compound  symmetry  system  method  remark  result
D03 Mn3Ga  -  -  HSE12s  not the ground state; doubtful  average volume per atom 17.6 Å³ per atom
tetragonal Ba2InGa4Ge3  No. 115  -  r²SCAN  -  L* (CIELAB colour) 81; a* -1; CIE b* -2; chroma in the CIE L*a*b* colour space 3
rhombohedral Ba2IrPdGa6  No. 166  -  r²SCAN  -  ΔE_f -0.58 eV per atom
orthorhombic CsYCdS3  No. 63  -  r2SCAN + SOC  -  r2SCAN band gap with spin-orbit coupling 3.15 eV
tetragonal K3AgF4  No. 139  -  r2SCAN shifted to the HSE06 gap  -  refractive index at 589 nm (E ⊥ c) 1.50; c-axis refractive index at 589 nm 1.49
DyMn2  Fd-3m  -  r²SCAN  -  average Bader volume of Dy 18.7 Å^3; average Bader volume of Mn 20.5 Å^3
In2Ga2Hf5O16  C2/m  (40-1) surface  r²SCAN  -  E_surf 1.01 J/m2
tetragonal CaLa2Sc  No. 123  -  r²SCAN  -  real dielectric function ε_1(633 nm) -8.5; Im(ε) at 633 nm 19